Hf3Rh4Zn (P4/mmm) | r2SCAN | calculated band gap 0.00 eV
PtCoSc2 (P4/mmm) | r2SCAN | calculated band gap 0.00 eV
C6H5NO2 (P-1), at 1 GPa | M06-SX | calculated band gap 4.76 eV
CsK2PuBr6 (P21/c) | r2SCAN+U | calculated band gap 2.02 eV
rhombohedral potassium iodate | HSE06, corrected for spin-orbit coupling | calculated band gap 3.72 eV; vs expt.: KIO3 (P1): optical gap 4.02 eV (single crystal, 298 K, optical absorption edge)
GaNiRh2 (Fm-3m) | r2SCAN | calculated band gap 0.00 eV
SrCF (C2/m), biaxially strained by -4.5% in the (001) plane, cell otherwise fixed | HSEsol | calculated band gap 4.77 eV
CsVO3 (cesium vanadium trioxide) (Pbcm), structure relaxed at the r²SCAN level | LAK | calculated band gap 3.59 eV; vs expt.: optical gap 3.4 eV (approximate absorption edge)